Calculated properties

BaAlBO$_{4}$ (space group P6$_{3}$) by r²SCAN → net magnetic moment 0.00 μB per formula unit
La$_{3}$Ge$_{2}$Si$_{2}$ (space group C2/m) by r²SCAN → total magnetic moment 0.00 μB per formula unit
MoMn2B4 (space group Immm) by r²SCAN → net moment per formula unit 4.25 μB
Ni$_{5}$O$_{8}$ (space group F$\bar{4}$3m) by PBEsol+SOC → total spin moment per formula unit 0.04 μB
Mn$_{2}$Co$_{2}$N (space group P4/mmm) by r²SCAN → total magnetic moment 10.59 μB/formula unit
LaMnAu$_{2}$ (space group P4/mmm) by revPBE (remark: another spin order may be lower) → total spin moment 4.15 μB/formula unit
LuAgBe$_{3}$S$_{5}$ (space group R3m) by r²SCAN → magnetic moment per formula unit 0.00 μB
Co$_{2}$NiPt$_{7}$Cu$_{6}$ (space group P1) by GGA-PBEsol (remark: another spin order may be lower) → magnetic moment 5.10 μB per formula unit
Ba$_{4}$PbBi$_{2}$ (space group I$\bar{4}$2d) by r²SCAN → magnetic moment 0.00 μB/formula unit
BaCaVO4 (space group I4mm) by GGA-PBE (remark: another spin order may be lower) → magnetic moment 0.86 μB/formula unit
Ca$_{2}$Rh$_{3}$P$_{3}$ (space group Immm) by r²SCAN → magnetic moment per formula unit 0.00 μB
Ba2Zn3As2O2 (space group I4/mmm) by r²SCAN → total magnetic moment 0.00 μB/formula unit
Y$_{2}$Te$_{3}$ (space group P2/m) by rev-vdW-DF2 → magnetic moment per formula unit 0.00 μB
NaTl$_{2}$Sr(BO$_{3}$)$_{3}$ (space group R3) by r²SCAN → magnetic moment 0.00 μB per formula unit
SrFe$_{2}$TiO$_{6}$ (space group R3) by HSE06 → magnetic moment per formula unit 0.00 μB
Sr$_{7}$Pa$_{4}$ZrF$_{44}$ (space group P1) by r²SCAN (remark: the magnetic order is undecided) → magnetic moment per formula unit 2.00 μB
Si$_{5}$B$_{2}$Se (space group I$\bar{4}$2m) by GGA-PBE → total spin moment 0.00 μB per formula unit
Ru3HgC (space group Pm-3m) by LDA → total spin moment 0.00 μB per formula unit
MnFe$_{2}$GaN$_{4}$ (space group I$\bar{4}$2m) by r²SCAN → total spin moment 0.00 μB/formula unit
Fe$_{3}$PtNi$_{4}$ (space group R$\bar{3}$m) by GGA-PBE (remark: another spin order may be lower) → magnetic moment per formula unit 10.7 μB
VAu$_{3}$ (space group Pm$\bar{3}$m) by LDA (remark: other calculations of this phase find no net moment) → total magnetic moment per formula unit 3.32 μB
RbAgO (space group I4/mmm) by r²SCAN+rVV10 → total magnetic moment per formula unit 0.00 μB
SrCuO2 (space group Cmcm) by r²SCAN+rVV10 (remark: other calculations of this phase find no net moment) → net moment 0.98 μB/formula unit
VNiGe (space group Pnma) by GGA-PBEsol → total magnetic moment 0.00 μB/formula unit
CdIn$_{2}$Cl$_{6}$ (space group R3) by r²SCAN+rVV10 → total magnetic moment 0.00 μB per formula unit
Mo4InSe8 (space group F-43m) by GGA-PBE → net magnetic moment 0.93 μB per formula unit
Ni$_{2}$AlO$_{4}$ (space group Fd$\bar{3}$m) by GGA-PBE → total magnetic moment per formula unit 3.00 μB
SiI$_{2}$ (space group P6$_{3}$/m) by r²SCAN+rVV10 → net magnetic moment 0.00 μB/formula unit
Mn3Ni24Si5 (space group Pm-3m) by r²SCAN → total magnetic moment 19.58 μB/formula unit
TaVTe$_{8}$ (space group P422) by TPSS (remark: another spin order may be lower) → magnetic moment per formula unit 0.71 μB
Ti$_{3}$CrGe$_{4}$ (space group R$\bar{3}$m) by SCAN+rVV10 (remark: another spin order may be lower) → total spin moment 2.29 μB/formula unit
Ca$_{3}$EuCl$_{4}$F$_{4}$ (space group P4mm) by r²SCAN (remark: the magnetic order is undecided) → net magnetic moment 7.00 μB per formula unit